Simulation summary

Task: estimate the r2SCAN with HSE06 band edges result for a vacancy on the Ni sublattice (V_Ni) in Ti₂Ni₂GaSb [No. 122] (in the growth that favours it most).
Answer: formation energy in the +3 charge state with the Fermi level at the valence band maximum 1.17 eV, formation energy in the +2 charge state with the Fermi level at the valence band maximum 1.07 eV, formation energy in the +1 charge state with the Fermi level at the valence band maximum 1.14 eV and formation energy in the 0 charge state with the Fermi level at the valence band maximum 1.35 eV

Task: estimate the r2SCAN+rVV10 result for VTe₃ [No. 63].
Answer: stiffness coefficient c44 11.9 GPa, stiffness coefficient c55 45.3 GPa and stiffness coefficient c66 20.0 GPa

Q: What does r2SCAN+rVV10 give for BaCuSbSe₃ [No. 55]?
A: The energy above the hull (EAH) is 0.0 meV atom⁻¹, the cohesive energy of the solid is 3.88 eV/atom, the crystal density is 5.54 g/cm3 and the ΔEf with SOC is -0.997 eV/atom.

Q: What does r2SCAN+rVV10 with HSE06 band edges give for Fe on Hf's site in Hf3ZrS8 [R-3m] (in the growth that favours it most)?
A: The formation energy in the +1 charge state with the Fermi level at the valence band maximum is 1.37 eV, the formation energy in the 0 charge state with the Fermi level at the valence band maximum is 1.75 eV, the formation energy in the -1 charge state with the Fermi level at the valence band maximum is 2.34 eV and the formation energy in the -2 charge state with the Fermi level at the valence band maximum is 3.85 eV.

Task: estimate the r2SCAN result for Ni₅MnSe₈ [No. 216].
Answer: stiffness coefficient c11 107 GPa, stiffness coefficient c12 63.1 GPa and stiffness coefficient c44 31.5 GPa

Q: What does r2SCAN give for TiAu2Zn [P4/mmm]?
A: The μ_0M_s is 0.19 T and the spin polarisation at the Fermi level is 35 %.

Task: estimate the r2SCAN result for MgHfO₃ [No. 62].
Answer: energy above the hull (EAH) 108 meV atom⁻¹, cohesive energy of the solid 6.68 eV/atom, crystal density 7.39 g/cm3 and ΔEf with SOC -3.360 eV/atom

Task: estimate the HSE06 result for a neutral Sr vacancy (11-fold site) in Sr2PdGe2 [C2/m] (30-atom cell, from the pure elements) (remark: doubtful: it includes the strain energy of another functional's geometry).
Answer: ΔEf 3.52 eV